{"formula": "Ca4La2As3O2", "sg": "I4/mmm", "xc": "DFT-PBEsol", "volume of the unit cell [Å³]": 494.1, "number of formula units Z": 2, "volume per atom [Å³]": 22.46}
{"formula": "scheelite-type ScVO4", "sg": "I41/a", "xc": "OFR2", "cell volume V (Z = 4) [Å³]": 248.1, "volume per atom [Å³]": 10.34}